Crystal & Theory & Remark & Result \\
\hline
SrH2(100)/Ge(111) & r²SCAN+rVV10 & - & work of separation 1.67 J/m²; shortest distance across 1.61 Å; interface dipole -1.10 eV \\
ZrS2(0001)/MoSe2(0001), fit 2 & r²SCAN+rVV10 & - & work of separation 0.281 J/m²; shortest distance across 3.38 Å; interface dipole 0.217 eV \\
LaMg(100)/NdOCl(001) & r²SCAN+rVV10 & this method failed a lab check: work of separation & work of separation 0.621 J/m² \\
AlB2-type YSi2(10-11)/ZrSe3(001) & r²SCAN+rVV10 & this method failed a lab check: work of separation & work of separation 0.74 J/m² \\
Ti2AlC(0001)/Ag2ZnSnS4(103) & r²SCAN+rVV10 & this method failed a lab check: work of separation & work of separation 3.72 J/m² \\
InN(10-10)/ThO2(111) & r²SCAN+rVV10 & - & work of separation 1.18 J/m²; shortest distance across 2.21 Å; interface dipole 0.81 eV \\
Ta4AlC3(0001)/WS2(0001) & r²SCAN+rVV10 & this method failed a lab check: work of separation & work of separation 2.13 J/m² \\
Ta(100)/TeO2(101) & r²SCAN+rVV10 & this method failed a lab check: work of separation & work of separation 4.09 J/m² \\
TiC(100)/Cu(111) & r²SCAN+rVV10 & - & work of separation 2.46 J/m²; shortest distance across 2.13 Å; contact potential -0.339 eV \\
LaSe(100)/PbSe(100) & r²SCAN+rVV10 & this method failed a lab check: work of separation & work of separation 1.05 J/m² \\
Sr2NBr(0001)/ZnO(0001)A & r²SCAN+rVV10 & - & work of separation 0.971 J/m²; shortest distance across 2.45 Å \\
tetragonal YSi2(103)/Ti2InN(0001) & r²SCAN+rVV10 & - & work of separation 3.61 J/m²; shortest distance across 2.44 Å; contact potential -0.50 eV \\